orthorhombic Au3 Ba3 Zn8 (Immm, #71) was studied in r²SCAN, where its average Bader volume of Ba equals 28.9 Å³, its average Bader volume of Au equals 28.5 Å³ and its average Bader volume of Zn equals 19.6 Å³.

hexagonal Mg2 Rh1 (P-62m, #189) was studied in r²SCAN, where its average Bader volume of Mg equals 6.4 Å³ and its average Bader volume of Rh equals 37.6 Å³.